Simulation summary

At the r²SCAN level, a (0001)-oriented HfZrAu₂Ga₂ surface [P6̄m2] (terminated by Hf over Au) shows a work function of 3.2 eV.